Computed values

Formula & Space group & Case & Functional & Remark & Result \\
\hline
F2 Ru1 S1 & P2$_{1}$/c & - & r2SCAN+rVV10 & the magnetic order is undecided & total magnetic moment per atom 0.03 μB per atom \\
Ag2 Ge1 S3 & Cmc2$_{1}$ & hydrogen in an interstitial position & the study of a defect (r2SCAN, against HSE06's band edges) & - & E$_{form}$ (mid-gap Fermi level, growth conditions favoring the defect) 1.07 eV \\
P2 S6 Zr1 & P4$_{2}$/m & - & r2SCAN + spin-orbit coupling & - & intrinsic σ/τ along the a axis at 900 K 4.5e-05 ×10¹⁸ per Ω m s; conductivity-to-relaxation-time ratio (undoped, c direction, 900 K) 9.1e-05 ×10¹⁸ per Ω m s \\
InSbSe & Cm & - & r2SCAN+rVV10 & - & vibrational free energy F$_{vib}$ at T = 50 K 21 meV/atom; vibrational free energy F$_{vib}$ at T = 100 K 14 meV/atom; vibrational free energy F$_{vib}$ at T = 200 K -14 meV/atom; vibrational free energy F$_{vib}$ at T = 298 K -54 meV/atom; vibrational free energy F$_{vib}$ at T = 600 K -219 meV/atom; vibrational free energy F$_{vib}$ at T = 1000 K -498 meV/atom \\